* ReSbO2F8 (space group P21/c): r2SCAN+rVV10 E$_{hull}$ 0.0 meV/atom, cohesive energy 4.29 eV atom⁻¹, theoretical density 5.10 g/cm³, formation energy E$_f$ calculated with spin–orbit coupling (SOC) -2.310 eV atom⁻¹